Crystal, Space group, Functional, Remark, Result
orthorhombic Mg2Sc2Ni, Fmmm, HSE12s, "doubtful: the k-mesh, or the interpolation on it, may be too coarse", cell volume V (Z = 4) 409.3 Å³; volume per atom 20.46 Å³
tetragonal LaAlO3, I4/mcm, PBE, -, unit cell volume (Z = 4) 223.0 Å³; volume per atom 11.15 Å³
rhombohedral TiNbCN, R-3m, PBEsol, -, "unit-cell volume (hexagonal axes, Z = 6) 245.3 Å³"
orthorhombic Pd3SbS5, P2_12_12_1, r2SCAN, -, unit cell volume 701.3 Å³; number of atoms in the cell 36; volume per atom 19.48 Å³
monoclinic Na2CdTiSe4, Pc, r2SCAN+rVV10, -, volume of the unit cell (16 atoms) 463.8 Å³
rhombohedral InGa3Sb2As2, R3m, WC, -, unit cell volume (hexagonal axes) 662.7 Å³; number of formula units Z 3; volume per atom 27.61 Å³
rhombohedral CoSnH6, R-3, PBEsol, -, volume of the conventional unit cell (hexagonal axes) 180.3 Å³; number of atoms in the cell 24
trigonal CuVS2, P-3m1, r2SCAN, not the ground state, unit cell volume (Z = 1) 60.88 Å³